{"compound": "CaFeSi3", "space_group": "I4mm, No. 107", "method": "r2SCAN", "CIELAB lightness L*": 77, "CIELAB a*": 2, "CIELAB yellow-blue coordinate b*": 5, "colour coordinate C* (CIELAB)": 5}
{"compound": "Ca2Pd2Sb", "space_group": "C2/c", "method": "r2SCAN", "CIELAB lightness L*": 74, "CIELAB a*": 2, "CIELAB yellow-blue coordinate b*": 1, "colour coordinate C* (CIELAB)": 2}
{"compound": "BaCa5Zn6", "space_group": "Cmmm, No. 65", "method": "r2SCAN", "CIELAB lightness L*": 81, "CIELAB a*": -2, "CIELAB yellow-blue coordinate b*": 0.00, "colour coordinate C* (CIELAB)": 2}
{"compound": "CaMgPtGa", "space_group": "Amm2", "method": "r2SCAN", "CIELAB lightness L*": 76, "CIELAB a*": 7, "CIELAB yellow-blue coordinate b*": 0.00, "colour coordinate C* (CIELAB)": 7}
{"compound": "Sc4InGaC2", "space_group": "P-6m2, No. 187", "method": "r2SCAN", "CIELAB lightness L*": 75, "CIELAB a*": 0.00, "CIELAB yellow-blue coordinate b*": 10, "colour coordinate C* (CIELAB)": 10}
{"compound": "Y2Ge5", "space_group": "Pmmn, No. 59", "method": "r2SCAN", "CIELAB lightness L*": 81, "CIELAB a*": 1, "CIELAB yellow-blue coordinate b*": 7, "colour coordinate C* (CIELAB)": 7}
{"compound": "Mg6AgAu", "space_group": "P-6m2, No. 187", "method": "r2SCAN", "CIELAB lightness L*": 90, "CIELAB a*": 5, "CIELAB yellow-blue coordinate b*": 4, "colour coordinate C* (CIELAB)": 6}
{"compound": "MgTiIn2", "space_group": "P4/mmm, No. 123", "method": "r2SCAN", "CIELAB lightness L*": 79, "CIELAB a*": -3, "CIELAB yellow-blue coordinate b*": 0.00, "colour coordinate C* (CIELAB)": 3}
{"compound": "ZrTi4Fe5", "space_group": "P4/mmm, No. 123", "method": "r2SCAN", "CIELAB lightness L*": 75, "CIELAB a*": 1, "CIELAB yellow-blue coordinate b*": 1, "colour coordinate C* (CIELAB)": 2}
{"compound": "Ni8IrS8", "space_group": "Fm-3m, No. 225", "method": "r2SCAN", "CIELAB lightness L*": 79, "CIELAB a*": -5, "CIELAB yellow-blue coordinate b*": 11, "colour coordinate C* (CIELAB)": 13}
{"compound": "Ti2AuC", "space_group": "Cmcm, No. 63", "method": "r2SCAN", "CIELAB lightness L*": 76, "CIELAB a*": 4, "CIELAB yellow-blue coordinate b*": 5, "colour coordinate C* (CIELAB)": 6}
{"compound": "CaPd6In5", "space_group": "Cmmm, No. 65", "method": "r2SCAN", "CIELAB lightness L*": 74, "CIELAB a*": 3, "CIELAB yellow-blue coordinate b*": 4, "colour coordinate C* (CIELAB)": 5}